Task: estimate the HSE06 + SOC result for electrons in Rb3BAs2 (C2/c).
Answer: Seebeck coefficient S at T = 600 K and doping concentration 1e+18 cm⁻³ -531 μV K⁻¹, Seebeck coefficient S at T = 600 K and doping concentration 1e+19 cm⁻³ -338 μV K⁻¹, Seebeck coefficient S at T = 600 K and doping concentration 1e+20 cm⁻³ -182 μV K⁻¹ and Seebeck coefficient S at T = 600 K and doping concentration 1e+21 cm⁻³ -68 μV K⁻¹

Q: What does HSE06 with r2SCAN's spin-orbit shift give for a Mo0.5W0.5S2/PbFI van der Waals heterostructure?
A: The calculated energy gap of PbFI is 2.77 eV and the calculated energy gap of Mo0.5W0.5S2 is 2.05 eV.

Task: estimate the HSE result for In4SeS5 (Pmmn).
Answer: calculated Eg 1.26 eV

Task: estimate the r2SCAN+U result for PuTl2KBr6 (P21/c, #14).
Answer: E_form -1.60 eV/atom

Q: What does HSE give for Zn2AgBa (R3m, #160)?
A: The E_form is -0.20 eV/atom.

Task: estimate the HSE result for InSc5N6 (P-3m1, #164).
Answer: calculated direct gap Eg,dir 2.396 eV and hole effective mass (harmonic mean over directions) 0.384 m_e

Q: What does r2SCAN+rVV10 give for Co2KRbSe4 (C2, #5)?
A: The absolute value of eQV_zz/h at the potassium nucleus is 0.912 MHz and the max. NQR freq. (K) is 0.474 MHz.

Q: What does r²SCAN give for Ga7Mg12Ca2 (P-3, #147)?
A: The bulk modulus is 45 GPa.

Q: What does r2SCAN+rVV10 give for SrLa4Se5 (I4/mmm)?
A: The density of electronic states at εF is 0.52 per eV per atom.

Task: estimate the r2SCAN+rVV10 result for ordered FeSe0.5S0.5 (P4mm, #99).
Answer: ⟨ωph⟩ 201 cm⁻¹, Debye temperature from the mean lattice vibrational frequency 386 K, maximum phonon gap 17 cm⁻¹, zero-point energy 37.4 meV per atom and mass-specific isochoric heat capacity at 298 K 0.409 kJ/(kg K)

Task: estimate the r2SCAN shifted to the HSE06 gap result for K3Na(SO4)2 (P-3m1).
Answer: zero-frequency electronic refractive index 1.54, high-frequency relative permittivity 2.37, refractive index n (λ = 589 nm) 1.55, birefringence Δn at long wavelengths 0.011, birefringence at 589 nm 0.012 and Abbe number (νd) 86
Experiment gives K3Na(SO4)2 (P-3m1) a refractive index of 1.491 (glaserite, at 589 nm, in the basal plane) and a size of the birefringence of 0.006 (glaserite).

Q: What does r²SCAN give for GaNiPt2 (I4/mmm, #139) (remark: metallic, and in good metals electrons carry most of the heat)?
A: The Pugh's ratio B/G is 2.85, the longitudinal wave speed cL is 4.52 km/s, the shear sound velocity is 2.21 km/s, the Debye sound velocity vD is 2.49 km/s, the Debye temperature is 308 K and the amorphous limit of the lattice thermal conductivity is 0.87 W/mK.

Q: What does r2SCAN+rVV10 shifted to the HSE06 gap give for KCdSeF (P63mc)?
A: The calculated absorption onset energy minus bandgap is 0.01 eV, the E_onset (direct absorption, α = 10/μm) is 3.09 eV, the α_dir(589 nm) is 0.00 per μm and the ideal solar cell efficiency for a 0.5 μm thick absorber with direct absorption only is 10.8 %.

Task: estimate the PBEsol+D3 result for ordered MgS0.5Te0.5 (R3m, #160).
Answer: mean atomic volume 27.4 Å³ per atom

Task: estimate the r²SCAN result for AlCr3 (Immm, #71).
Answer: average Cr Bader charge -0.16 e and average Al Bader charge 0.49 e

Task: estimate the r2SCAN shifted to the HSE06 gap result for rubidium ditungstate (P21/c, #14).
Answer: zero-frequency electronic refractive index 1.99, high-frequency relative permittivity 3.95, refractive index n (λ = 589 nm) 2.04, birefringence Δn at long wavelengths 0.073, birefringence at 589 nm 0.087 and Abbe number (νd) 26